Within r2SCAN, a-Ge44Te29Se27 (remark: a learned potential made the glass) is found to have an ε_s of 25.324.
LaRhGa [Pnma, No. 62] was studied in r2SCAN, where its La 5d PDOS at E_F (states/eV/La atom) equals 0.58, its La 4f PDOS at E_F (states/eV/La atom) equals 0.069, its Rh 4d PDOS at E_F (states/eV/Rh atom) equals 0.31, its Ga 4s PDOS at E_F (states/eV/Ga atom) equals 0.023 and its Ga 4p PDOS at E_F (states/eV/Ga atom) equals 0.44.
CaCu4In [F-43m, No. 216] was studied in mBEEF, where its average volume per atom equals 15.7 Å^3/atom.
Within r2SCAN, AuCrS2 [R-3m] is found to have an Au RMS displacement per axis at 0 K of 0.041 Å, a Cr RMS displacement per axis at 0 K of 0.040 Å and a S RMS displacement per axis at 0 K of 0.045 Å.
Within r2SCAN, HfTiMnRu [F-43m] is found to have a total DOS at the Fermi energy calculated with SOC of 0.69 per eV per atom and an E_coh (SOC) of 5.40 eV per atom.
Within r2SCAN, RaCa(BO3)F [Cm] is found to have an avg. Bader vol. (Ra) of 28.1 Å³, an avg. Bader vol. (Ca) of 11.1 Å³, an avg. Bader vol. (B) of 1.8 Å³, an avg. Bader vol. (O) of 16.4 Å³ and an avg. Bader vol. (F) of 15.7 Å³.
The (001) surface of CsPO2H2 [Pnma] (11.9 Å film) was studied in v2-sregTM, where its surface electron affinity (EA) equals 0.54 eV.
V5Ru4Ir [P4/mmm, No. 123] was studied in r2SCAN, where its density of states at the Fermi level equals 0.90 per eV per atom.
Pt3Ge2 [Pnma, No. 62] (at 300 K) was studied in r2SCAN, where its third-order anharmonic force in classically sampled thermal configurations as a percent of the harmonic force equals 22, its four-phonon percentage of the total scattering rate of heat-carrying phonons equals 13 and its percentage of lattice thermal conductivity from wave-like tunnelling equals 24.
Within r2SCAN, EuIrAl4Si2 [P4/mmm, No. 123] (remark: metallic, and in good metals electrons carry most of the heat) is found to have a B/G ratio of 1.85, a longitudinal elastic wave velocity (v_l) of 5.50 km/s, a shear-wave speed c_s of 3.08 km/s, an average elastic wave velocity v_m of 3.43 km/s, a Debye characteristic temperature of 389 K and a κ_L,min of 0.94 W/(m K).
IrAu2Sn4 [C2/m, No. 12] was studied in r2SCAN, where its small-sphere absorption in water over the 400–700 nm range equals 13 μm²/μm³ and its small-sphere absorption in water over the 700–1350 nm range equals 4.3 μm²/μm³.
Within r2SCAN, Pt5Zn4Al [P4/mmm] is found to have a 450 nm reflectance of 46 %, a 550 nm reflectance of 54 %, a 633 nm reflectance of 59 % and a 650 nm reflectance of 60 %.
Within DSH, substitutional Mg on the Sr site in Sr2OsH6 [Fm-3m, No. 225] (1 in 8) is found to have a calculated maximum gap around the Fermi energy of 5.041 eV and a calculated HOMO-LUMO energy gap ΔE_HL of 5.041 eV.
Within r2SCAN with spin–orbit coupling, electrons as charge carriers in ScInO3 [R-3, No. 148] is found to have a highest power factor normalised by the relaxation time at 300 K of 2.8 ×10¹⁰ W/(m K² s), a highest power factor normalised by the relaxation time at 600 K of 7.4 ×10¹⁰ W/(m K² s) and a highest power factor normalised by the relaxation time at 900 K of 13 ×10¹⁰ W/(m K² s).
Within r2SCAN, BaNi2Sn [R-3m, No. 166] is found to have a B_0 of 65 GPa.
A 2D sheet of Sb6SSe3Te5 [Cm, No. 8] (1 layer) was studied in HSE06+D3, where its cleaving energy equals 0.24 J m-2.